Simulation summary

compound	method	computed energy band gap [eV]
γ-YPS	HSE06	6.73